| Formula | Space group | Functional | Result |
|---|---|---|---|
| orthorhombic ordered PtCd₀.₅Zn₀.₅ | Pmmm, orthorhombic | HSE | volume of the conventional unit cell 62.95 Å³; number of atoms in the cell 4 |
| hexagonal Sr₂(NO₃)(OH)₃ | P-62m, hexagonal | r²SCAN | volume of the conventional unit cell 134.0 Å³; number of atoms in the cell 12 |
| triclinic Ti₅W | P-1, triclinic | r²SCAN | volume of the conventional unit cell 101.2 Å³; number of atoms in the cell 6 |
| cubic VFe₃ | Pm-3n, cubic | PET-OMat-S (machine-learned potential) | volume of the conventional unit cell (8 atoms) 95.25 Å³; volume per atom 11.91 Å³ |